First-principles data

| crystal | symmetry | theory | result |
|---|---|---|---|
| orthorhombic AsF6IrO2 | Cmmm, no. 65 | r2SCAN+D3(BJ) | volume of the conventional unit cell (20 atoms) 260.8 Å³; volume per atom 13.04 Å³ |
| orthorhombic CLi | Immm, no. 71 | DFT-LDA | unit cell volume 88.08 Å³; number of atoms in the cell 8 |